{"compound": "GaIO₆Zn", "space_group": "P321", "method": "r²SCAN+rVV10", "unit cell volume [Å³]": 283.8, "number of atoms in the cell": 27, "volume per atom [Å³]": 10.51}
{"compound": "Ag6Mo2O7IF3", "space_group": "P3m1", "method": "r2SCAN meta-GGA", "volume of the unit cell [Å³]": 299.6, "number of formula units Z": 1}
{"compound": "Ge₂Sn₃", "space_group": "Imm2", "method": "DFT (PBEsol)", "cell volume (20 atoms) [Å³]": 597.5}
{"compound": "CFSr", "space_group": "C2/m", "method": "DFT (PBEsol)", "unit cell volume (12 atoms) [Å³]": 207.1}
{"compound": "AgBaF₆Mg", "space_group": "C2/m", "method": "r2SCAN meta-GGA", "unit cell volume [Å³]": 533.9, "number of formula units Z": 4}
{"compound": "InPbAl4", "space_group": "P2/m", "method": "DFT-LDA", "cell volume [Å³]": 120.8, "number of atoms in the cell": 6}
{"compound": "Ra₅Sb₄Te₃", "space_group": "R3̄m", "method": "r²SCAN+rVV10", "cell volume (hexagonal axes) [Å³]": 1535, "number of formula units Z": 3}
{"compound": "Li2HgSiSe2Te2", "space_group": "Fmm2", "method": "HSE06 hybrid DFT", "unit cell volume (Z = 4) [Å³]": 869.4}
{"compound": "CuO₆SrTe", "space_group": "P3̄1c", "method": "SevenNet-l3i5 (machine-learned potential)", "cell volume (Z = 2) [Å³]": 252.4}
{"compound": "AlGa₂Ni₃", "space_group": "P4/mmm", "method": "SCAN", "unit cell volume [Å³]": 70.09, "number of atoms in the cell": 6}
{"compound": "GaOsSr₂", "space_group": "R3m", "method": "SevenNet-l3i5 (machine-learned potential)", "volume of the conventional unit cell (hexagonal axes, Z = 3) [Å³]": 418.3}
{"compound": "Fe3Al2Si4", "space_group": "Cmcm", "method": "RPBE", "unit-cell volume [Å³]": 458.3, "number of atoms in the cell": 36}